Calculated properties

Crystal & Space group & Case & Functional & Result \\
\hline
La$_{2}$Zn$_{3}$Ga$_{5}$ & No. 72 & - & r2SCAN & absorption of a small sphere in water (400 to 700 nm) 11 μm²/μm³; absorption of a small sphere in water (700 to 1350 nm) 5.0 μm²/μm³ \\
Rb2Ti(IO3)6 & R-3 & - & r2SCAN & mean Bader basin volume (Rb) 25.1 Å³; mean Bader basin volume (Ti) 6.9 Å³; mean Bader basin volume (I) 16.6 Å³; mean Bader basin volume (O) 15.5 Å³ \\
antiperovskite La$_{3}$PbC & - & - & PBEsol + spin-orbit coupling & plasma energy 2.8 eV; root mean square Fermi speed 0.40 ×10⁶ m/s; coupling weighted logarithmic mean phonon energy 13 meV; coupling weighted root mean square phonon energy 20 meV; lambda times mean square phonon energy 300 meV²; phonon energy below which half of lambda lies 10 meV \\
Sc$_{3}$CoAl$_{3}$Si$_{2}$ & No. 189 & - & HSE06 & volume 16.3 Å³/atom \\
suredaite (PbSnS$_{3}$) & - & (100) facet, Pb termination above S (out of SnS), S, Sn (out of SnS), S, Pb and S & r2SCAN+rVV10 & calculated gap at face 0.99 eV \\
Zr$_{4}$AuC$_{3}$ & No. 194 & - & r2SCAN & reflectance (450 nm) 42 %; reflectance (550 nm) 43 %; reflectance (633 nm) 51 %; reflectance (650 nm) 51 % \\
YScPd & No. 189 & (10-10) facet, 12.2 Å slab & PBEsol & surface energy 1.31 J/m2 \\
AlZnLa3S7 & P6_3 & for T = 300 K & r2SCAN & frequency below which heat is carried (50%) 37 cm-1; frequency below which heat is carried (90%) 98 cm-1 \\
Hf$_{6}$PtSb$_{2}$ & No. 189 & - & r2SCAN & electrons per atom (filled shells, Hf 5d) 3.1; band centre from the Fermi level (filled shells, Hf 5d) -2.14 eV; electrons per atom (filled shells, Pt 5d) 8.7; band centre from the Fermi level (filled shells, Pt 5d) -4.69 eV; electrons per atom (filled shells, Sb 5s) 1.4; band centre from the Fermi level (filled shells, Sb 5s) -10.65 eV \\
Er(SO$_{4}$)(OH) & No. 14 & - & r2SCAN & electrons per atom (filled shells, O 2p) 4.9; band centre from the valence band top (filled shells, O 2p) -2.77 eV \\
La$_{2}$Ti$_{2}$SiO$_{9}$ & No. 12 & titanium vacancy (VTi), 4g (0, 0.24, 0) & r2SCAN with HSE06 band edges & unpaired electrons (charge -4) 0.00 \\
RbTbCdTe$_{3}$ & No. 63 & - & r2SCAN and r2SCAN+rVV10 & static dielectric constant 12.3 \\
YLaPdCu & No. 216 & using the YScPdCu cell parameters & r2SCAN+D3(BJ)-ATM & calculated band gap 0.00 eV \\
SrCa$_{2}$Ga$_{6}$ & No. 191 & - & r2SCAN & shear modulus 36.4 GPa; Young's modulus 88.0 GPa; Poisson ratio 0.21; density 4.53 g/cm³; hydrostatic bulk modulus 47.8 GPa; universal anisotropy index 0.59 \\
Ba2VO4 & I4/mmm & (001) surface, 13.3 Å film & PBEsol & net magnetic moment 0.10 μB/atom \\
HgZnSeS & No. 160 & - & HSE06 & calculated band gap 1.17 eV \\